Simulation summary

MgCd₂Zn₃Se₆ (magnesium cadmium zinc selenide) (No. 156), Mg_Cd[0] center (site 1 of 2), supercell size: 36 atoms by HSE06 -> theoretical largest gap near EF 2.070 eV, theoretical occupied-unoccupied gap 2.070 eV
HfPt₅As (hafnium platinum arsenide) (No. 123) by r2SCAN -> unscreened intraband plasma energy 2.77 eV, minimum unscreened plasma energy over polarizations 2.44 eV, energy of the lowest-lying plasmon 21.13 eV, solar absorptance of an opaque sample 44 %, visible transmittance T_vis at a film thickness of 10 nm 15 %, width of the hyperbolic region 0.00 eV